DFT results

Q: What does DFT (r2SCAN) give for cubic HfNiIrGa (space group F-43m)?
A: The cell volume is 237.9 Å³ and the number of atoms in the cell is 16.

Q: What does mBEEF give for tetragonal Sr2PtAuAl12 (space group I4/mmm)?
A: The cell volume (Z = 2) is 639.7 Å³.

Task: estimate the DFT (r2SCAN) result for tetragonal Ba2N (space group P4/nmm).
Answer: volume of the unit cell 271.9 Å³ and number of atoms in the cell 6

Task: estimate the r²SCAN+U result for trigonal RbMn2PuI8 (space group P-3).
Answer: unit-cell volume (12 atoms) 535.6 Å³

Q: What does DFT (r2SCAN) give for monoclinic Nd5NSe4 (space group P21/m)?
A: The unit cell volume is 493.6 Å³ and the number of atoms in the cell is 20.

Q: What does r²SCAN+rVV10 give for tetragonal CaPt2GeSi (space group P4/nmm)?
A: The unit cell volume (10 atoms) is 178.9 Å³.

Q: What does r²SCAN+D3(BJ) give for trigonal Ti2NbS3Te3 (space group P3m1)?
A: The volume of the unit cell is 204.1 Å³ and the number of formula units Z is 1.

Q: What does DFT (PBE) give for rock-salt TaC (space group Fm-3m)?
A: The unit cell volume is 89.82 Å³ and the number of formula units Z is 4.

Task: estimate the DFT (PBEsol) result for rhombohedral Ca2RuZn3 (space group R-3m).
Answer: volume of the unit cell (hexagonal axes, Z = 3) 326.3 Å³

Task: estimate the DFT (r2SCAN) result for tetragonal CaFeIn (space group I4/mmm).
Answer: unit cell volume (12 atoms) 270.1 Å³ and volume per atom 22.51 Å³

Q: What does DFT (r2SCAN) give for Al6PAs2Sb3 (space group P3m1)?
A: The unit cell volume (Z = 1) is 307.7 Å³.

Q: What does PET-OMAD-S+D3(BJ) (machine-learned potential) give for monoclinic Hf2ZrS3Se3 (space group Cm)?
A: The unit cell volume is 386.5 Å³ and the number of atoms in the cell is 18.

Q: What does PBE+D3 give for rhombohedral InS (space group R3m)?
A: The volume of the conventional unit cell (hexagonal axes) is 317.7 Å³ and the number of formula units Z is 6.

Task: estimate the revTPSS result for hexagonal Ti5Ge3 (space group P63/mcm).
Answer: cell volume 251.7 Å³, number of formula units Z 2 and volume per atom 15.73 Å³

Q: What does PET-OMat-S (machine-learned potential) give for hexagonal MoP (space group P63/mmc)?
A: The conventional cell volume is 116.1 Å³ and the number of formula units Z is 4.

Q: What does DFT (r2SCAN) give for rhombohedral BaAgCu2 (space group R-3m)?
A: The volume of the unit cell (hexagonal axes, 12 atoms) is 281.5 Å³.